Simulation summary

r²SCAN predicts that Pt₆NbMg in P4/mmm, #123 has an E_hull of 0.0 meV/atom, a cohesive energy of 6.01 eV per atom, a total DOS at the Fermi energy of 0.49 per eV per atom, a band-structure Sommerfeld coefficient γ_band of 9.12 mJ/(mol K²), a ρ_calc of 17.36 g/cm^3 and a spin-orbit-corrected formation energy per atom of -0.708 eV per atom. r²SCAN predicts that Au₂La₁₃ in P1̄, #2 has an E_hull of 36 meV/atom, a cohesive energy of 4.08 eV per atom, a total DOS at the Fermi energy of 1.21 per eV per atom, a band-structure Sommerfeld coefficient γ_band of 42.8 mJ/(mol K²), a ρ_calc of 6.97 g/cm^3 and a spin-orbit-corrected formation energy per atom of -0.222 eV per atom.